First-principles data

Q: What does DFT-PBE give for Sr₂HfSnO₆ (space group P4/mmm)?
A: The unit cell volume (Z = 1) is 140.8 Å³.

Q: What does DFT-PBEsol give for Pb₇SSe₅Te (space group R3m)?
A: The unit cell volume (hexagonal axes, 42 atoms) is 1203 Å³.

Task: estimate the r²SCAN+rVV10 result for CsBiHg₂Br₈ (space group P1̄).
Answer: unit cell volume (Z = 1) 426.1 Å³

Q: What does GFN1-xTB (tight binding) give for Sn3Ge4Si3 (space group R3m)?
A: The unit cell volume (hexagonal axes) is 781.4 Å³, the number of atoms in the cell is 30 and the volume per atom is 26.05 Å³.

Task: estimate the r²SCAN+rVV10 result for Cu₂CTe₃ (space group P1).
Answer: unit cell volume 1608 Å³, number of atoms in the cell 72 and volume per atom 22.33 Å³

Task: estimate the DFT-PBEsol result for orthorhombic TiNiSi (space group Pnma).
Answer: unit cell volume (Z = 4) 153.5 Å³ and volume per atom 12.80 Å³

Task: estimate the r²SCAN+rVV10 result for Bi₂FeTe₄ (space group R3̄m).
Answer: unit cell volume (hexagonal axes) 656.5 Å³ and number of atoms in the cell 21

Task: estimate the DFT-PBE result for BaSrHfTiO₆ (space group Pmmm).
Answer: unit cell volume 135.2 Å³ and number of formula units Z 1

Q: What does DFT-PBE give for Ce₂B₇C (space group P4bm)?
A: The unit cell volume is 203.6 Å³, the number of formula units Z is 2 and the volume per atom is 10.18 Å³.

Task: estimate the DFT (r2SCAN) result for Sr₃LaCu₂Al₂O₁₀ (space group P2₁).
Answer: unit cell volume 471.2 Å³ and number of atoms in the cell 36

Task: estimate the r²SCAN+rVV10 result for CsRbPd2F6 (space group Fm-3m).
Answer: unit cell volume 640.8 Å³ and number of formula units Z 4

Task: estimate the DFT (r2SCAN) result for CrCoB₃ (space group Cmcm).
Answer: unit cell volume 153.4 Å³, number of atoms in the cell 20 and volume per atom 7.670 Å³

Task: estimate the rMS-RPBEl result for SrAg₄Zn (space group P6̄m2).
Answer: unit cell volume 128.0 Å³ and number of formula units Z 1

Task: estimate the hybrid DFT (HSE06) result for Li₂₅MnO₁₃ (space group C2/m).
Answer: unit cell volume 656.0 Å³ and number of atoms in the cell 78

Q: What does hybrid DFT (HSE06) give for Ba2SrZr2SnO9 (space group P-3m1)?
A: The unit cell volume is 214.3 Å³ and the number of formula units Z is 1.

Q: What does DFT-PBEsol give for Al₂In (space group C2/m)?
A: The unit cell volume is 117.9 Å³, the number of formula units Z is 2 and the volume per atom is 19.66 Å³.